Computed values

compound, space group, case, theory, result, observed
orthorhombic SnSe, Pnma, on the r2SCAN+rVV10 structure, DD-RSH-CAM with spin-orbit coupling, computed direct band gap 1.17 eV, smallest direct gap 1.3 eV (bulk)
Hf₆CoP₂, P-62m, -, DFT-r2SCAN, density of states at the Fermi level 0.57 per eV per atom, -
BiMnS2Br, C2/m, -, DFT-HSE06, computed E_gap 2.49 eV, -
RbSbO₂, C2/c, -, DFT-r2SCAN, vibrational free energy at 50 K 46 meV/atom; vibrational free energy at 100 K 41 meV/atom; vibrational free energy at 200 K 22 meV/atom; vibrational free energy at 298 K -6 meV/atom; vibrational free energy at 600 K -131 meV/atom; vibrational free energy at 1000 K -355 meV/atom, -
Ba/6H-SiC(0001) Schottky junction, -, -, DFT-r2SCAN, γ_int 1.37 J/m2, -
Sc₂Co₃Rh, P6₃/mmc, -, DFT-r2SCAN, scandium 3d density of states at the Fermi energy per eV per scandium atom 0.31; cobalt 3d density of states at the Fermi energy per eV per cobalt atom 0.49; rhodium 4d density of states at the Fermi energy per eV per rhodium atom 0.36, -
Cu₂SiTe₃, Fdd2, "(010) surface, 6.2 Å film", DFT-PBEsol, mean nearest-neighbor separation 2.467 Å; slab thickness between the outermost nuclei 4.687 Å; minimum interatomic distance 2.344 Å, -
Nb(110) on YOF(0001) (rhombohedral oxyfluoride structure), -, -, r2SCAN+rVV10 with HSE06 band edges, n-type Schottky barrier 2.27 eV, -